[DFT (LDA)] Cd₂Pb₂SeTe₃ (No. 42) (remark: doubtful: it includes the strain energy of another functional's geometry): formation energy per atom = -0.2 eV per atom
[DFT-PBEsol] LaNiO₃ (No. 167): formation energy per atom = -2.3 eV per atom
[r²SCAN+rVV10] Cs3Na2NpS6 (C2/m): formation energy per atom = -1.3 eV per atom
[PET-OMat-S (machine-learned potential)] CdZnPb2As4 (I-4): formation energy per atom = 0.0 eV per atom
[r²SCAN+U] MnO₉V₃ (No. 15): formation energy per atom = -2.2 eV per atom
[DFT (LDA)] zinc polonide (No. 225): formation energy per atom = 0.1 eV per atom
[DFT-PBEsol] WPd2Au (R-3m): formation energy per atom = 0.0 eV per atom
[DFT (r2SCAN)] NaTaS2 (P63/mmc): formation energy per atom = -1.4 eV per atom
[mBEEF] SrYSe2F (P4/nmm) (remark: doubtful: it includes the strain energy of another functional's geometry): formation energy per atom = -2.7 eV per atom